formula  symmetry  system  theory  remark  result
PtGeSeS2  C2/m  mobile electrons  HSE06 + spin-orbit coupling  -  Seebeck coefficient at 600 K and a carrier concentration of 1e+18 cm⁻³ -470 μV K⁻¹; Seebeck coefficient at 600 K and a carrier concentration of 1e+19 cm⁻³ -276 μV K⁻¹; Seebeck coefficient at 600 K and a carrier concentration of 1e+20 cm⁻³ -115 μV K⁻¹; Seebeck coefficient at 600 K and a carrier concentration of 1e+21 cm⁻³ -72 μV K⁻¹
Li3SbO4 (lithium orthoantimonate)  P2/c  hole carriers  HSE06 + spin-orbit coupling  -  Seebeck coefficient at 600 K and a carrier concentration of 1e+18 cm⁻³ 818 μV K⁻¹; Seebeck coefficient at 600 K and a carrier concentration of 1e+19 cm⁻³ 619 μV K⁻¹; Seebeck coefficient at 600 K and a carrier concentration of 1e+20 cm⁻³ 422 μV K⁻¹; Seebeck coefficient at 600 K and a carrier concentration of 1e+21 cm⁻³ 232 μV K⁻¹
Sr2GeO4 (strontium orthogermanate)  Fddd  mobile electrons  HSE06 + spin-orbit coupling  -  Seebeck coefficient at 600 K and a carrier concentration of 1e+18 cm⁻³ -467 μV K⁻¹; Seebeck coefficient at 600 K and a carrier concentration of 1e+19 cm⁻³ -273 μV K⁻¹; Seebeck coefficient at 600 K and a carrier concentration of 1e+20 cm⁻³ -106 μV K⁻¹
elpasolite Cs2NaYBr6  Fm-3m  hole carriers  HSE06 + spin-orbit coupling  -  Seebeck coefficient at 600 K and a carrier concentration of 1e+18 cm⁻³ 743 μV K⁻¹; Seebeck coefficient at 600 K and a carrier concentration of 1e+19 cm⁻³ 545 μV K⁻¹; Seebeck coefficient at 600 K and a carrier concentration of 1e+20 cm⁻³ 348 μV K⁻¹; Seebeck coefficient at 600 K and a carrier concentration of 1e+21 cm⁻³ 160 μV K⁻¹
SrZrSe3 (strontium zirconium selenide)  Pnma  hole carriers  r2SCAN + spin-orbit coupling  The undoped crystal's own electrons and holes change the coefficient by 10 μV/K or more up to 10¹⁸ per cm³ at 600 K and up to 10¹⁹ at 900 K, and the second set's often at heavier doping and lower temperature too. Those values hang on the gap, and on giving electrons and holes the same relaxation time. r2SCAN usually makes a gap too narrow. HSE06 gives these bands a gap of 0.69 eV  Seebeck coefficient at 600 K and a carrier concentration of 1e+18 cm⁻³ 212 μV K⁻¹; Seebeck coefficient at 600 K and a carrier concentration of 1e+19 cm⁻³ 297 μV K⁻¹; Seebeck coefficient at 600 K and a carrier concentration of 1e+20 cm⁻³ 139 μV K⁻¹; Seebeck coefficient at 600 K and a carrier concentration of 1e+21 cm⁻³ 49 μV K⁻¹
LaZnPO  P4/nmm  hole carriers  r2SCAN + spin-orbit coupling  The undoped crystal's own electrons and holes change the coefficient by 10 μV/K or more up to 10¹⁸ per cm³ at 900 K, and the second set's often at heavier doping and lower temperature too. Those values hang on the gap, and on giving electrons and holes the same relaxation time. r2SCAN usually makes a gap too narrow. HSE06 gives these bands a gap of 1.40 eV  Seebeck coefficient at 600 K and a carrier concentration of 1e+18 cm⁻³ 644 μV K⁻¹; Seebeck coefficient at 600 K and a carrier concentration of 1e+19 cm⁻³ 447 μV K⁻¹; Seebeck coefficient at 600 K and a carrier concentration of 1e+20 cm⁻³ 255 μV K⁻¹; Seebeck coefficient at 600 K and a carrier concentration of 1e+21 cm⁻³ 84 μV K⁻¹
LaCuZnP2  P3m1  hole carriers  r2SCAN + spin-orbit coupling  The undoped crystal's own electrons and holes change the coefficient by 10 μV/K or more up to 10¹⁸ per cm³ at 300 K, up to 10¹⁹ at 600 K and up to 10²⁰ at 900 K, and the second set's often at heavier doping and lower temperature too. Those values, of which some even have their sign reversed, hang on the gap, and on giving electrons and holes the same relaxation time. r2SCAN usually makes a gap too narrow. HSE06 gives these bands a gap of 0.48 eV  Seebeck coefficient at 600 K and a carrier concentration of 1e+18 cm⁻³ -13 μV K⁻¹; Seebeck coefficient at 600 K and a carrier concentration of 1e+19 cm⁻³ 189 μV K⁻¹; Seebeck coefficient at 600 K and a carrier concentration of 1e+20 cm⁻³ 183 μV K⁻¹; Seebeck coefficient at 600 K and a carrier concentration of 1e+21 cm⁻³ 80 μV K⁻¹
NaCl-type thulium bismuthide  -  mobile electrons  HSE06  -  Seebeck coefficient at 600 K and a carrier concentration of 1e+18 cm⁻³ -11 μV K⁻¹; Seebeck coefficient at 600 K and a carrier concentration of 1e+19 cm⁻³ -11 μV K⁻¹; Seebeck coefficient at 600 K and a carrier concentration of 1e+20 cm⁻³ -12 μV K⁻¹; Seebeck coefficient at 600 K and a carrier concentration of 1e+21 cm⁻³ -17 μV K⁻¹
Cu3PO4 (copper(I) phosphate)  I-42m  hole carriers  HSE06 + spin-orbit coupling  -  Seebeck coefficient at 600 K and a carrier concentration of 1e+18 cm⁻³ 802 μV K⁻¹; Seebeck coefficient at 600 K and a carrier concentration of 1e+19 cm⁻³ 604 μV K⁻¹; Seebeck coefficient at 600 K and a carrier concentration of 1e+20 cm⁻³ 406 μV K⁻¹; Seebeck coefficient at 600 K and a carrier concentration of 1e+21 cm⁻³ 212 μV K⁻¹
B-tantalum(V) oxide  -  hole carriers  HSE06 + spin-orbit coupling  -  Seebeck coefficient at 600 K and a carrier concentration of 1e+18 cm⁻³ 764 μV K⁻¹; Seebeck coefficient at 600 K and a carrier concentration of 1e+19 cm⁻³ 565 μV K⁻¹; Seebeck coefficient at 600 K and a carrier concentration of 1e+20 cm⁻³ 368 μV K⁻¹; Seebeck coefficient at 600 K and a carrier concentration of 1e+21 cm⁻³ 178 μV K⁻¹
K2PbBe2F8  R-3m  mobile electrons  r2SCAN + spin-orbit coupling  -  Seebeck coefficient at 600 K and a carrier concentration of 1e+18 cm⁻³ -772 μV K⁻¹; Seebeck coefficient at 600 K and a carrier concentration of 1e+19 cm⁻³ -573 μV K⁻¹; Seebeck coefficient at 600 K and a carrier concentration of 1e+20 cm⁻³ -375 μV K⁻¹; Seebeck coefficient at 600 K and a carrier concentration of 1e+21 cm⁻³ -174 μV K⁻¹
ZnSnAs2 (zinc tin arsenide)  R3m  hole carriers  r2SCAN + spin-orbit coupling  The undoped crystal's own electrons and holes change the coefficient by 10 μV/K or more up to 10¹⁹ per cm³ at 300 K, up to 10²⁰ at 600 K and up to 10²⁰ at 900 K, and the second set's often at heavier doping and lower temperature too. Those values, of which some even have their sign reversed, hang on the gap, and on giving electrons and holes the same relaxation time. r2SCAN usually makes a gap too narrow. HSE06 gives these bands a gap of 0.04 eV  Seebeck coefficient at 600 K and a carrier concentration of 1e+18 cm⁻³ -91 μV K⁻¹; Seebeck coefficient at 600 K and a carrier concentration of 1e+19 cm⁻³ -58 μV K⁻¹; Seebeck coefficient at 600 K and a carrier concentration of 1e+20 cm⁻³ 124 μV K⁻¹; Seebeck coefficient at 600 K and a carrier concentration of 1e+21 cm⁻³ 56 μV K⁻¹
Li5TaO5  C2/m  mobile electrons  HSE06 + spin-orbit coupling  -  Seebeck coefficient at 600 K and a carrier concentration of 1e+18 cm⁻³ -722 μV K⁻¹; Seebeck coefficient at 600 K and a carrier concentration of 1e+19 cm⁻³ -524 μV K⁻¹; Seebeck coefficient at 600 K and a carrier concentration of 1e+20 cm⁻³ -326 μV K⁻¹; Seebeck coefficient at 600 K and a carrier concentration of 1e+21 cm⁻³ -136 μV K⁻¹
CsRb2PdF5  P4/mbm  mobile electrons  r2SCAN + spin-orbit coupling  The electrons are so heavy that they may hop rather than move in bands, which the calculation assumes  Seebeck coefficient at 600 K and a carrier concentration of 1e+18 cm⁻³ -801 μV K⁻¹; Seebeck coefficient at 600 K and a carrier concentration of 1e+19 cm⁻³ -602 μV K⁻¹; Seebeck coefficient at 600 K and a carrier concentration of 1e+20 cm⁻³ -403 μV K⁻¹; Seebeck coefficient at 600 K and a carrier concentration of 1e+21 cm⁻³ -197 μV K⁻¹
BaCdSb2  I4/mmm  mobile electrons  r2SCAN + spin-orbit coupling  The undoped crystal's own electrons and holes change the coefficient by 10 μV/K or more up to 10²⁰ per cm³ at 300 K, up to 10²⁰ at 600 K and up to 10²⁰ at 900 K, and the second set's often at heavier doping and lower temperature too. Those values hang on the overlap, and on giving electrons and holes the same relaxation time. r2SCAN can close a real gap  Seebeck coefficient at 600 K and a carrier concentration of 1e+19 cm⁻³ -30 μV K⁻¹; Seebeck coefficient at 600 K and a carrier concentration of 1e+20 cm⁻³ -44 μV K⁻¹
Cd(CH4N2S)2(SCN)2·2H2O  P-1  mobile electrons  HSE06 + spin-orbit coupling  -  Seebeck coefficient at 600 K and a carrier concentration of 1e+18 cm⁻³ -718 μV K⁻¹; Seebeck coefficient at 600 K and a carrier concentration of 1e+19 cm⁻³ -520 μV K⁻¹; Seebeck coefficient at 600 K and a carrier concentration of 1e+20 cm⁻³ -321 μV K⁻¹; Seebeck coefficient at 600 K and a carrier concentration of 1e+21 cm⁻³ -119 μV K⁻¹
CsNa3P4O12·4H2O  Imm2  mobile electrons  HSE06 + spin-orbit coupling  -  Seebeck coefficient at 600 K and a carrier concentration of 1e+18 cm⁻³ -502 μV K⁻¹; Seebeck coefficient at 600 K and a carrier concentration of 1e+19 cm⁻³ -306 μV K⁻¹; Seebeck coefficient at 600 K and a carrier concentration of 1e+20 cm⁻³ -130 μV K⁻¹
PbC4NH5S2  P-1  hole carriers  r2SCAN + spin-orbit coupling  -  Seebeck coefficient at 600 K and a carrier concentration of 1e+18 cm⁻³ 680 μV K⁻¹; Seebeck coefficient at 600 K and a carrier concentration of 1e+19 cm⁻³ 481 μV K⁻¹; Seebeck coefficient at 600 K and a carrier concentration of 1e+20 cm⁻³ 286 μV K⁻¹; Seebeck coefficient at 600 K and a carrier concentration of 1e+21 cm⁻³ 100 μV K⁻¹
BaSrTiO4  I4mm  mobile electrons  r2SCAN + spin-orbit coupling  -  Seebeck coefficient at 600 K and a carrier concentration of 1e+18 cm⁻³ -605 μV K⁻¹; Seebeck coefficient at 600 K and a carrier concentration of 1e+19 cm⁻³ -407 μV K⁻¹; Seebeck coefficient at 600 K and a carrier concentration of 1e+20 cm⁻³ -209 μV K⁻¹; Seebeck coefficient at 600 K and a carrier concentration of 1e+21 cm⁻³ -43 μV K⁻¹
CaSn(AsO4)2  C2/m  holes  HSE06 + spin-orbit coupling  -  Seebeck coefficient at 600 K and a carrier concentration of 1e+18 cm⁻³ 754 μV K⁻¹; Seebeck coefficient at 600 K and a carrier concentration of 1e+19 cm⁻³ 556 μV K⁻¹; Seebeck coefficient at 600 K and a carrier concentration of 1e+20 cm⁻³ 358 μV K⁻¹; Seebeck coefficient at 600 K and a carrier concentration of 1e+21 cm⁻³ 164 μV K⁻¹
Ba4AsPO  Cmcm  hole carriers  HSE06 + spin-orbit coupling  -  Seebeck coefficient at 600 K and a carrier concentration of 1e+18 cm⁻³ 565 μV K⁻¹; Seebeck coefficient at 600 K and a carrier concentration of 1e+19 cm⁻³ 371 μV K⁻¹; Seebeck coefficient at 600 K and a carrier concentration of 1e+20 cm⁻³ 207 μV K⁻¹; Seebeck coefficient at 600 K and a carrier concentration of 1e+21 cm⁻³ 101 μV K⁻¹
SeO2  P212121  holes  r2SCAN + spin-orbit coupling  The holes are so heavy that they may hop rather than move in bands, which the calculation assumes  Seebeck coefficient at 600 K and a carrier concentration of 1e+18 cm⁻³ 874 μV K⁻¹; Seebeck coefficient at 600 K and a carrier concentration of 1e+19 cm⁻³ 675 μV K⁻¹; Seebeck coefficient at 600 K and a carrier concentration of 1e+20 cm⁻³ 477 μV K⁻¹; Seebeck coefficient at 600 K and a carrier concentration of 1e+21 cm⁻³ 276 μV K⁻¹
n = 3 Ruddlesden–Popper Sr4Ti3O10  -  hole carriers  r2SCAN + spin-orbit coupling  -  Seebeck coefficient at 600 K and a carrier concentration of 1e+18 cm⁻³ 798 μV K⁻¹; Seebeck coefficient at 600 K and a carrier concentration of 1e+19 cm⁻³ 600 μV K⁻¹; Seebeck coefficient at 600 K and a carrier concentration of 1e+20 cm⁻³ 403 μV K⁻¹; Seebeck coefficient at 600 K and a carrier concentration of 1e+21 cm⁻³ 212 μV K⁻¹
AgGe2BO6  C2/c  electrons  HSE06 + spin-orbit coupling  -  Seebeck coefficient at 600 K and a carrier concentration of 1e+18 cm⁻³ -468 μV K⁻¹; Seebeck coefficient at 600 K and a carrier concentration of 1e+19 cm⁻³ -273 μV K⁻¹; Seebeck coefficient at 600 K and a carrier concentration of 1e+20 cm⁻³ -106 μV K⁻¹
Ba3PdAl10O20  C2/m  mobile electrons  HSE06 + spin-orbit coupling  The electrons are so heavy that they may hop rather than move in bands, which the calculation assumes  Seebeck coefficient at 600 K and a carrier concentration of 1e+18 cm⁻³ -753 μV K⁻¹; Seebeck coefficient at 600 K and a carrier concentration of 1e+19 cm⁻³ -554 μV K⁻¹; Seebeck coefficient at 600 K and a carrier concentration of 1e+20 cm⁻³ -355 μV K⁻¹; Seebeck coefficient at 600 K and a carrier concentration of 1e+21 cm⁻³ -148 μV K⁻¹
Y6NiBr10  P-1  mobile electrons  HSE06 + spin-orbit coupling  -  Seebeck coefficient at 600 K and a carrier concentration of 1e+18 cm⁻³ -645 μV K⁻¹; Seebeck coefficient at 600 K and a carrier concentration of 1e+19 cm⁻³ -449 μV K⁻¹; Seebeck coefficient at 600 K and a carrier concentration of 1e+20 cm⁻³ -258 μV K⁻¹; Seebeck coefficient at 600 K and a carrier concentration of 1e+21 cm⁻³ -87 μV K⁻¹
Nb(S2)(P2S6)  Cmce  hole carriers  r2SCAN + spin-orbit coupling  The undoped crystal's own electrons and holes change the coefficient by 10 μV/K or more up to 10¹⁸ per cm³ at 900 K, and the second set's often at heavier doping and lower temperature too. Those values hang on the gap, and on giving electrons and holes the same relaxation time. r2SCAN usually makes a gap too narrow. HSE06 gives these bands a gap of 2.25 eV; The holes are so heavy that they may hop rather than move in bands, which the calculation assumes  Seebeck coefficient at 600 K and a carrier concentration of 1e+18 cm⁻³ 710 μV K⁻¹; Seebeck coefficient at 600 K and a carrier concentration of 1e+19 cm⁻³ 512 μV K⁻¹; Seebeck coefficient at 600 K and a carrier concentration of 1e+20 cm⁻³ 311 μV K⁻¹; Seebeck coefficient at 600 K and a carrier concentration of 1e+21 cm⁻³ 89 μV K⁻¹
InGaN2  I-42d  hole carriers  r2SCAN + spin-orbit coupling  The undoped crystal's own electrons and holes change the coefficient by 10 μV/K or more up to 10¹⁹ per cm³ at 900 K, and the second set's often at heavier doping and lower temperature too. Those values hang on the gap, and on giving electrons and holes the same relaxation time. r2SCAN usually makes a gap too narrow. HSE06 gives these bands a gap of 1.50 eV  Seebeck coefficient at 600 K and a carrier concentration of 1e+18 cm⁻³ 713 μV K⁻¹; Seebeck coefficient at 600 K and a carrier concentration of 1e+19 cm⁻³ 517 μV K⁻¹; Seebeck coefficient at 600 K and a carrier concentration of 1e+20 cm⁻³ 322 μV K⁻¹; Seebeck coefficient at 600 K and a carrier concentration of 1e+21 cm⁻³ 144 μV K⁻¹